Simulation summary

At the HSE06 level, TiNiGe half-Heusler shows a HSE06 conduction-band complexity factor of 4.3, a m_e* (HSE06, lightest direction) of 0.68 m_0, an effective mass m* of electrons along the axis of largest mass from the HSE06 hybrid functional of 0.68 m_0, a HSE06 minimum direct CB1–CB2 splitting near the CBM of 1.03 eV, an assured N_v*K* for electrons (HSE06) of 4.3 and an assured m*_DOS,e (HSE06) of 1.79 m_0. At the HSE06 level, Mg2Si2AsP3 (C2, #5) shows a HSE06 conduction-band complexity factor of 1, a m_e* (HSE06, lightest direction) of 0.33 m_0, an effective mass m* of electrons along the axis of largest mass from the HSE06 hybrid functional of 0.38 m_0, a HSE06 minimum direct CB1–CB2 splitting near the CBM of 1.12 eV, an assured N_v*K* for electrons (HSE06) of 1 and an assured m*_DOS,e (HSE06) of 0.34 m_0.